Computed values

r²SCAN+D3(BJ) gives WHf₂S₅Te [P3m1] a volume of the conventional unit cell of 192.7 Å³ and a number of atoms in the cell of 9.
r2SCAN gives Ba8LaCo [P-3m1] a volume of the conventional unit cell of 1129 Å³ and a number of atoms in the cell of 20.